At the DFT (r2SCAN) level, YZnSn2 [P4/nmm, no. 129] shows a root mean square atomic displacement (Y, ∥ c, 298 K) of 0.097 angstrom, a root-mean-square displacement of yttrium perpendicular to the c axis at 298 K of 0.095 angstrom, a root mean square atomic displacement (Zn, ∥ c, 298 K) of 0.157 angstrom, a root-mean-square displacement of zinc perpendicular to the c axis at 298 K of 0.215 angstrom, a root mean square atomic displacement (Sn, ∥ c, 298 K) of 0.241 angstrom and a root-mean-square displacement of tin perpendicular to the c axis at 298 K of 0.093 angstrom.

According to DFT (r2SCAN), CaLa4Si3O13 [P6_3, no. 173] has a root mean square atomic displacement (Ca, ∥ c, 298 K) of 0.068 angstrom, a root-mean-square displacement of calcium perpendicular to the c axis at 298 K of 0.100 angstrom, a root mean square atomic displacement (La, ∥ c, 298 K) of 0.067 angstrom, a root-mean-square displacement of lanthanum perpendicular to the c axis at 298 K of 0.074 angstrom, a root mean square atomic displacement (Si, ∥ c, 298 K) of 0.068 angstrom and a root-mean-square displacement of silicon perpendicular to the c axis at 298 K of 0.066 angstrom.

According to r²SCAN+rVV10, PbAl(OH)2F3 [P-1] has an rms displacement of F along the a axis at 298 K of 0.106 angstrom, a u_rms(F) along b at 298 K of 0.138 angstrom and a root mean square atomic displacement (F, ∥ c, 298 K) of 0.123 angstrom.

According to r²SCAN+U, ZnNiScO4 [C2/c, no. 15] has an rms displacement of Sc along the a axis at 298 K of 0.068 angstrom, a u_rms(Sc) along b at 298 K of 0.074 angstrom, a root mean square atomic displacement (Sc, ∥ c, 298 K) of 0.076 angstrom, an rms displacement of O along the a axis at 298 K of 0.071 angstrom, a u_rms(O) along b at 298 K of 0.072 angstrom and a root mean square atomic displacement (O, ∥ c, 298 K) of 0.073 angstrom.

At the DFT (r2SCAN) level, TiGeO4 [Cmmm, no. 65] shows an rms displacement of Ti along the a axis at 298 K of 0.069 angstrom, a u_rms(Ti) along b at 298 K of 0.063 angstrom, a root mean square atomic displacement (Ti, ∥ c, 298 K) of 0.061 angstrom, an rms displacement of Ge along the a axis at 298 K of 0.058 angstrom, a u_rms(Ge) along b at 298 K of 0.056 angstrom and a root mean square atomic displacement (Ge, ∥ c, 298 K) of 0.047 angstrom.

At the r²SCAN+U level, Ba3Mn2O6 [I4/mmm, no. 139] shows a root mean square atomic displacement (Ba, ∥ c, 298 K) of 0.077 angstrom, a root-mean-square displacement of barium perpendicular to the c axis at 298 K of 0.078 angstrom, a root mean square atomic displacement (Mn, ∥ c, 298 K) of 0.073 angstrom, a root-mean-square displacement of manganese perpendicular to the c axis at 298 K of 0.063 angstrom, a root mean square atomic displacement (O, ∥ c, 298 K) of 0.097 angstrom and a root-mean-square displacement of oxygen perpendicular to the c axis at 298 K of 0.087 angstrom.

At the r²SCAN+U level, NiSnO3 [R3c, no. 161] shows a root mean square atomic displacement (Ni, ∥ c, 298 K) of 0.065 angstrom, a root-mean-square displacement of nickel perpendicular to the c axis at 298 K of 0.062 angstrom, a root mean square atomic displacement (Sn, ∥ c, 298 K) of 0.055 angstrom, a root-mean-square displacement of tin perpendicular to the c axis at 298 K of 0.054 angstrom, a root mean square atomic displacement (O, ∥ c, 298 K) of 0.072 angstrom and a root-mean-square displacement of oxygen perpendicular to the c axis at 298 K of 0.067 angstrom.

According to DFT (r2SCAN), NH4B3O5 [C2/c, no. 15] has an rms displacement of B along the a axis at 298 K of 0.077 angstrom, a u_rms(B) along b at 298 K of 0.068 angstrom, a root mean square atomic displacement (B, ∥ c, 298 K) of 0.074 angstrom, an rms displacement of O along the a axis at 298 K of 0.086 angstrom, a u_rms(O) along b at 298 K of 0.077 angstrom and a root mean square atomic displacement (O, ∥ c, 298 K) of 0.086 angstrom.

According to DFT (r2SCAN), Na5Co2S4Br [I4mm, no. 107] has a root mean square atomic displacement (Br, ∥ c, 298 K) of 0.139 angstrom and a root-mean-square displacement of bromine perpendicular to the c axis at 298 K of 0.167 angstrom.

According to DFT (r2SCAN), La3WO6(BO3) [P6_3, no. 173] has a root mean square atomic displacement (La, ∥ c, 298 K) of 0.079 angstrom, a root-mean-square displacement of lanthanum perpendicular to the c axis at 298 K of 0.076 angstrom, a root mean square atomic displacement (W, ∥ c, 298 K) of 0.067 angstrom, a root-mean-square displacement of tungsten perpendicular to the c axis at 298 K of 0.065 angstrom, a root mean square atomic displacement (B, ∥ c, 298 K) of 0.083 angstrom and a root-mean-square displacement of boron perpendicular to the c axis at 298 K of 0.080 angstrom.

At the DFT (r2SCAN) level, BaSr2In6O12 [P-6] shows a root mean square atomic displacement (Ba, ∥ c, 298 K) of 0.092 angstrom, a root-mean-square displacement of barium perpendicular to the c axis at 298 K of 0.103 angstrom, a root mean square atomic displacement (Sr, ∥ c, 298 K) of 0.064 angstrom, a root-mean-square displacement of strontium perpendicular to the c axis at 298 K of 0.078 angstrom, a root mean square atomic displacement (In, ∥ c, 298 K) of 0.062 angstrom and a root-mean-square displacement of indium perpendicular to the c axis at 298 K of 0.067 angstrom.

At the DFT (r2SCAN) level, CaAl2SiN4 [Pmn2_1, no. 31] shows an rms displacement of Si along the a axis at 298 K of 0.053 angstrom, a u_rms(Si) along b at 298 K of 0.056 angstrom, a root mean square atomic displacement (Si, ∥ c, 298 K) of 0.053 angstrom, an rms displacement of N along the a axis at 298 K of 0.063 angstrom, a u_rms(N) along b at 298 K of 0.067 angstrom and a root mean square atomic displacement (N, ∥ c, 298 K) of 0.064 angstrom.

According to r²SCAN+rVV10, SrYCuTe2Se [Cmcm, no. 63] has an rms displacement of Sr along the a axis at 298 K of 0.097 angstrom, a u_rms(Sr) along b at 298 K of 0.113 angstrom, a root mean square atomic displacement (Sr, ∥ c, 298 K) of 0.126 angstrom, an rms displacement of Y along the a axis at 298 K of 0.089 angstrom, a u_rms(Y) along b at 298 K of 0.098 angstrom and a root mean square atomic displacement (Y, ∥ c, 298 K) of 0.092 angstrom.

According to r²SCAN+rVV10, MgInGaTe4 [I-4, no. 82] has a root mean square atomic displacement (Te, ∥ c, 298 K) of 0.123 angstrom and a root-mean-square displacement of tellurium perpendicular to the c axis at 298 K of 0.121 angstrom.

According to r²SCAN+U, AgNiInF6 [P-31c, no. 163] has a root mean square atomic displacement (Ag, ∥ c, 298 K) of 0.122 angstrom, a root-mean-square displacement of silver perpendicular to the c axis at 298 K of 0.133 angstrom, a root mean square atomic displacement (Ni, ∥ c, 298 K) of 0.136 angstrom, a root-mean-square displacement of nickel perpendicular to the c axis at 298 K of 0.101 angstrom, a root mean square atomic displacement (In, ∥ c, 298 K) of 0.142 angstrom and a root-mean-square displacement of indium perpendicular to the c axis at 298 K of 0.100 angstrom.

At the DFT (r2SCAN) level, K2CdO2 [Pbcn, no. 60] shows an rms displacement of O along the a axis at 298 K of 0.134 angstrom, a u_rms(O) along b at 298 K of 0.128 angstrom and a root mean square atomic displacement (O, ∥ c, 298 K) of 0.106 angstrom.